| Formula | Symmetry | Theory | Remark | Result |
|---|---|---|---|---|
| NaErS2O8 | P21/m, monoclinic | HSE06 | 4f levels left out | calculated smallest direct band-gap energy Eg,dir 7.93 eV |
| ordered ZnTe0.125Se0.875 | F-43m, cubic | r²SCAN | - | zz component of the Te electric-field-gradient tensor in its principal axis system 0.00 ×10²¹ V/m² |
| SnNb2Ti | F-43m, cubic | PBEsol | - | K0 162 GPa |
| CuAg2SbSe4 | I-42m, tetragonal | r2SCAN with spin–orbit coupling | The undoped crystal's own electrons and holes change the coefficient by 10 μV/K or more up to 10²⁰ per cm³ at 300 K, up to 10²¹ at 600 K and up to 10²¹ at 900 K, and the second set's often at heavier doping and lower temperature too. Those values hang on the overlap, and on giving electrons and holes the same relaxation time. r2SCAN can close a real gap | intrinsic carrier concentration at room temperature 1.7e+20 cm^-3; intrinsic carrier concentration at 600 K 2.3e+20 cm^-3; intrinsic carrier concentration at 900 K 3.4e+20 cm^-3 |